Calculated properties

BiYF6 [Fm-3m] was studied in GAM, where its m_e* equals 0.97 m0.
RbTlCdBr6 [P312] was studied in r²SCAN+rVV10, where its m_e* equals 0.83 m0.
Within DFT (r2SCAN), Mn2Hf3S8 [C2/m] is found to have a m_e* of 0.73 m0.
Within TASK, ordered Pb2CdSe0.5Te2.5 [P3m1, trigonal] is found to have a m_e* of 0.16 m0.
Within DFT (r2SCAN), CeS8Th3 [I4/mmm, tetragonal] is found to have a m_e* of 14.00 m0.
Within DFT (r2SCAN), Ca2O7Ta2 [Cmc21, orthorhombic] is found to have a m_e* of 0.81 m0.
C5H5ClIAs [P21/m, monoclinic] was studied in r²SCAN+D3(BJ)-ATM, where its m_e* equals 1.68 m0.
AgMgNaS4Sn [I-4, tetragonal] was studied in hybrid DFT (HSE06), where its m_e* equals 0.29 m0.
Within r²SCAN+D3(BJ), GaInSe3 [R3m, rhombohedral] is found to have a m_e* of 0.13 m0.
Within DFT (PBEsol), SnTe5Zn4 [Imm2, orthorhombic] is found to have a m_e* of 0.67 m0.
PaRb2Sc2Te6 [C2/m, monoclinic] was studied in r²SCAN+rVV10, where its m_e* equals 1.40 m0.
Cs3TbTe6Tm2 [C2/m, monoclinic] was studied in r²SCAN+rVV10, where its m_e* equals 0.44 m0.